First-principles data

We ran DFT (LDA) on HfCuAl5 (P4/mmm) and found that its conventional cell volume is 111.3 Å³, its number of atoms in the cell is 7 and its volume per atom is 15.91 Å³.